Computed values

[r2SCAN] Ti2NbO6 (space group P-31m, No. 162): equilibrium crystal shape (ECS) elongation = 1, flatness of the minimum-surface-energy crystal shape = 1.199, mean specific surface energy of the Wulff polyhedron = 0.94 J/m2, ΔE_f (5 nm particle) = -3.021 eV per atom, ECS sphericity = 0.95
[r2SCAN] Zr5Al3N (space group P63/mcm, No. 193): equilibrium crystal shape (ECS) elongation = 1, flatness of the minimum-surface-energy crystal shape = 1, fraction of the Wulff shape covered by the predominant {hkl} family = 42 %, mean specific surface energy of the Wulff polyhedron = 1.793 J/m2, ΔE_f (5 nm particle) = -0.539 eV per atom, ECS sphericity = 0.96
[r2SCAN] niobium monophosphide (space group I41md, No. 109): equilibrium crystal shape (ECS) elongation = 1, flatness of the minimum-surface-energy crystal shape = 1, fraction of the Wulff shape covered by the predominant {hkl} family = 29 %, mean specific surface energy of the Wulff polyhedron = 2.32 J/m2, ΔE_f (5 nm particle) = -0.821 eV per atom, ECS sphericity = 0.97
[r²SCAN+rVV10] BaAu2 (space group P6/mmm, No. 191): equilibrium crystal shape (ECS) elongation = 1, flatness of the minimum-surface-energy crystal shape = 1.22, mean specific surface energy of the Wulff polyhedron = 0.727 J/m2, ΔE_f (5 nm particle) = -0.608 eV per atom, ECS sphericity = 0.92
[r2SCAN] D022 VPd3: equilibrium crystal shape (ECS) elongation = 1, flatness of the minimum-surface-energy crystal shape = 1.01, mean specific surface energy of the Wulff polyhedron = 1.78 J/m2, ΔE_f (5 nm particle) = -0.072 eV per atom, ECS sphericity = 0.94